HfTiSi [P-62m], (10-10) slab, 12.0 Å slab
functional: PET-OMat-S (machine-learned potential)
surface energy γ: 2.15 J/m²

BaSrNi<sub>2</sub>O<sub>6</sub> [P-6m2]
functional: r2SCAN+U
hull distance: 21 meV/atom
mass density: 5.78 g/cm3

Fe2CoNi3 [P2/m]
functional: r²SCAN
volume per atom: 11.0 Å3/atom

La<sub>2</sub>MnFeO<sub>6</sub> [R-3]
functional: LDA
magnetic moment: 0.01 μB/atom

Ba<sub>2</sub>Eu<sub>2</sub>BiSbO [I4mm]
functional: HSE06
theoretical band gap: 0.30 eV

monoclinic ZrO<sub>2</sub> [P2<sub>1</sub>/c], Si on the Zr site (Si<sub>Zr</sub>), defect formation energy minimized over growth conditions
functional: r2SCAN with HSE06 band edges
remark: further charges may be stable
ΔE<sub>f</sub>(q = +3) with the Fermi energy at the VBM: 0.03 eV
ΔE<sub>f</sub>(q = +2) with the Fermi energy at the VBM: 0.66 eV
ΔE<sub>f</sub>(q = 0) with the Fermi energy at the VBM: 2.83 eV
ΔE<sub>f</sub>(q = -1) with the Fermi energy at the VBM: 7.39 eV
ΔE<sub>f</sub>(q = -2) with the Fermi energy at the VBM: 12.27 eV

TiSi<sub>2</sub>(021) (Cmcm)/CdSe(110) (F-43m)
functional: r2SCAN+rVV10
shortest interatomic distance across the interface: 2.33 Å
interface dipole potential: 0.33 eV

NaHgPO4 [Cmcm]
functional: r²SCAN
density-of-states mass of conduction electrons: 0.44 m_0
electron effective density of states (Nc) at 300 K: 7.3e+18 per cm³
energy separation to the next conduction band: 1.47 eV
m<sub>h</sub>: 2.7 m_0
DOS effective mass m*<sub>DOS</sub> (holes): 7.6 m_0
effective density of states at the valence band edge at 300 K: 5.2e+20 per cm³